Zr-Al-Ni glass (27 at.% Al and 18 at.% Ni, balance Zr) | r2SCAN (remark: a learned potential made the glass; not converged) | thermopower at 300 K: 1.4 μV/K